Computed values

crystal; space group; theory; result
FeO; C2/c; r²SCANh; total spin moment 0.00 μB/formula unit
copper oxide (Cu2O); Fd-3m; HSE06; net magnetic moment per formula unit 0.00 μB
Al2Mg2NaSbTe4; C2; r²SCAN+rVV10; magnetic moment 0.00 μB per formula unit
magnesium aluminum hydride (MgAl2H8); Cmmm; r2SCAN; net moment 0.00 μB per formula unit